Q: What does r2SCAN give for C3 Ga1 N1 Si3 (Pm, no. 6)?
A: The vibrational entropy (50 K) is 1.6 J/(mol K), the vibrational entropy (100 K) is 10.4 J/(mol K), the vibrational entropy (200 K) is 43.2 J/(mol K), the vibrational entropy (298 K) is 80.0 J/(mol K), the vibrational entropy (600 K) is 181.6 J/(mol K) and the vibrational entropy (1000 K) is 272.8 J/(mol K).

Q: What does r2SCAN give for F8 Hg2 Sr1 (I422, no. 97)?
A: The vibrational entropy (50 K) is 53 J/(mol K), the vibrational entropy (100 K) is 131 J/(mol K), the vibrational entropy (200 K) is 260 J/(mol K), the vibrational entropy (298 K) is 352 J/(mol K), the vibrational entropy (600 K) is 531 J/(mol K) and the vibrational entropy (1000 K) is 669 J/(mol K).